First-principles data

## ordered LiI0.875Br0.125 (space group #139), distant pair
r2SCAN results
calculated max. energy gap near EF: 4.792 eV
calculated energy separation between the highest filled and lowest empty states: 4.792 eV

## indium monotelluride-II, pressurized to 2 GPa
PBEsol results
intrinsic resistivity at 300 K: 14 μΩ cm